Q: What does GGA-PBE give for the magnesium indium telluride Mg2In2Te5 [P21]?
A: The unit cell volume is 655.6 Å³ and the number of atoms in the cell is 18.

Task: estimate the GGA-PBE result for Zn3S2Se [I-4m2].
Answer: unit cell volume 256.5 Å³, number of formula units Z 2 and volume per atom 21.38 Å³

Task: estimate the r²SCAN result for the ruthenium aluminum germanide Ru3Al2Ge3 [P-1].
Answer: volume of the unit cell (16 atoms) 238.1 Å³

Task: estimate the OFR2 result for Ta5V2 intermetallic [R-3m].
Answer: unit cell volume (hexagonal axes, 21 atoms) 346.5 Å³

Task: estimate the r²SCAN result for YNi4InAl2 intermetallic [C2/m].
Answer: unit-cell volume 249.4 Å³ and number of formula units Z 2

Task: estimate the GGA-PBE result for Ni2CoPd intermetallic [P-6m2].
Answer: unit cell volume 48.83 Å³, number of atoms in the cell 4 and volume per atom 12.21 Å³

Q: What does GFN1-xTB (tight binding) give for the silver iodide AgI [Fm-3m]?
A: The unit cell volume (8 atoms) is 231.4 Å³.

Q: What does r²SCAN give for the barium thallium niobium oxide Ba2TlNbO6 [I4/m]?
A: The cell volume V is 299.3 Å³ and the number of atoms in the cell is 20.

Task: estimate the GGA-PBE result for the calcium ruthenium fluoride CaRuF5 [C2/c].
Answer: unit cell volume (28 atoms) 433.2 Å³ and volume per atom 15.47 Å³

Q: What does r²SCAN give for the cesium platinum oxide Cs4PtO4 [I4/m]?
A: The unit cell volume (Z = 2) is 440.0 Å³ and the volume per atom is 24.45 Å³.

Task: estimate the GGA-PBE result for the potassium copper thorium selenide KCuThSe3 [Cmcm].
Answer: unit cell volume (24 atoms) 686.4 Å³ and volume per atom 28.60 Å³

Task: estimate the r²SCAN result for TaNb3AsBi3 [Pmm2].
Answer: volume of the unit cell (8 atoms) 173.3 Å³

Task: estimate the r²SCAN result for Fe2Sn13 intermetallic [P-1].
Answer: volume of the conventional unit cell 400.8 Å³, number of atoms in the cell 15 and volume per atom 26.72 Å³

Q: What does r²SCAN give for Bi3Sb2Te [P-3m1]?
A: The volume of the conventional unit cell is 195.6 Å³ and the number of formula units Z is 1.

Task: estimate the GGA-PBEsol result for the lutetium ruthenium carbide LuRu3C [Pm-3m].
Answer: cell volume (5 atoms) 68.05 Å³

Q: What does r2SCAN+rVV10 give for IO3 [P-1]?
A: The unit cell volume (Z = 4) is 214.4 Å³.